Calculated properties

CaNiGe2O6 (C2/c) was studied in r2SCAN+U, where its 44 component of the elastic stiffness tensor in Voigt notation equals 59.1 GPa, its 55 component of the elastic stiffness tensor in Voigt notation equals 41.6 GPa, its 66 component of the elastic stiffness tensor in Voigt notation equals 62.1 GPa, its 15 component of the elastic stiffness tensor in Voigt notation equals 18.0 GPa, its 25 component of the elastic stiffness tensor in Voigt notation equals 8.2 GPa and its 35 component of the elastic stiffness tensor in Voigt notation equals 8.8 GPa.